{"formula": "Ca3Cl8Sn", "sg": "R-3m", "xc": "r2SCAN+SOC", "spin-splitting energy ΔE (VB) [meV]": 0.00, "valence-band spin-splitting constant [eV Å]": 0.00, "CB spin splitting [meV]": 0.00, "k-linear conduction-band spin-splitting coefficient [eV Å]": 0.00}
{"formula": "BaCsO3Pd", "sg": "C2/m", "xc": "r2SCAN meta-GGA", "splitting between the top valence band and the next same-spin band [eV]": 0.00}
{"formula": "AsCeSe", "sg": "Pnma", "xc": "r2SCAN meta-GGA", "real part of the dielectric constant at a wavelength of 633 nm": 16, "imaginary relative permittivity (2nk) at 633 nm": 7.7}
{"formula": "P63/mmc WS2(0001) on Pnma MoO3(100)", "xc": "r2SCAN+rVV10 with HSE06 band edges", "hole barrier from WS2 into MoO3 [eV]": 2.90, "electron barrier from MoO3 into WS2 [eV]": 1.20}
{"formula": "ZnSnP2 (110) on top of CuAlSe2 (110)", "xc": "HSE06 hybrid DFT", "remark": "not checked against measurements", "hole barrier from ZnSnP2 into CuAlSe2 [eV]": 0.27, "electron barrier from CuAlSe2 into ZnSnP2 [eV]": -0.32}
{"formula": "Cu4Ge4La3", "sg": "Immm", "xc": "r2SCAN meta-GGA", "G-modulus [GPa]": 53.4, "elastic modulus (E) [GPa]": 134, "Poisson ratio": 0.25, "theoretical density [g/cc]": 7.18, "bulk modulus −V(∂P/∂V) [GPa]": 90.6, "elastic anisotropy (universal index)": 0.08}
{"formula": "CaGe2As2", "sg": "R-3m", "xc": "r2SCAN+rVV10", "theoretical density [g/cc]": 5.02, "decomposition energy ΔE_d (compound minus competing phases) [meV per atom]": 93, "E_coh [eV per atom]": 3.78, "Fermi-level density of states [per eV per atom]": 0.04}
{"formula": "BaNb2O6 (barium metaniobate)", "sg": "C2/m", "case": "-2.4% uniaxial strain along [001], other dimensions held", "xc": "G0W0+BSE", "E_b^exc of the direct-exciton ground state [eV]": 0.958, "index of refraction at 589 nm (excitons included)": 2.062}
{"formula": "GaN2STi4", "sg": "P-6m2", "xc": "r2SCAN meta-GGA", "4s-projected local density of states at the Fermi level per eV per gallium atom": 0.022, "4p-projected local density of states at the Fermi level per eV per gallium atom": 0.21, "3d-projected local density of states at the Fermi level per eV per titanium atom": 0.90, "2p-projected local density of states at the Fermi level per eV per nitrogen atom": 0.055, "3p-projected local density of states at the Fermi level per eV per sulfur atom": 0.052}
{"formula": "Cs2Gd6N2Te7", "sg": "C2/m", "case": "at 600 K", "xc": "r2SCAN+rVV10", "median group speed of heat-carrying modes in the direction of best heat conduction [km s⁻¹]": 1.2, "median lifetime of the phonons responsible for heat conduction along the easiest heat-flow direction [ps]": 3.2}
{"formula": "MnO8P2V", "sg": "P1", "xc": "r2SCAN+U shifted to the HSE06 gap", "RI at 589 nm (vibration direction 58° from a)": 1.79, "RI at 589 nm (vibration direction 47° from a)": 1.86, "RI at 589 nm (vibration direction 31° from b)": 1.92}
{"formula": "Au2AgGa", "sg": "P21/c", "xc": "r2SCAN meta-GGA", "Ga 4p electron count per atom (filled states)": 2.3, "occupied Ga 4p band center relative to the Fermi level [eV]": -4.30}
{"formula": "FeInIr2", "sg": "Fm-3m", "xc": "r2SCAN meta-GGA", "mean density of states in a window of roughly ±0.2 eV centred on E_F [states/eV per atom]": 0.694, "average Fermi velocity [10⁵ m/s]": 2.600, "spin polarisation of the electronic states near the Fermi level [%]": -40.09, "c11 [GPa]": 187.8, "c12 [GPa]": 240.7, "c44 [GPa]": 107.7}
{"formula": "RaAgBr3", "sg": "C2/m", "xc": "r2SCAN+rVV10", "energy above the convex hull [meV per atom]": 61, "E_coh [eV per atom]": 3.48, "theoretical density [g/cc]": 5.55, "ΔE_f with SOC [eV per atom]": -1.614}
{"formula": "NaI(H2O)2 (2L)", "xc": "r2SCAN+rVV10", "remark": "this method failed a lab check: normal stiffness", "normal stiffness K_n [GPa/nm]": 54.5}
{"formula": "Cl8Li2MnTl", "sg": "P-1", "xc": "r2SCAN+U", "electron DOS mass m_de [m_e]": 3.7, "N_c at 300 K [cm⁻³]": 1.8e+20, "ΔE to next CB (same spin) [eV]": 1.20, "energy separation to the opposite-spin conduction band minimum [eV]": 1.10, "m_h* [m_e]": 3.4, "hole density-of-states effective mass [m_e]": 2.4}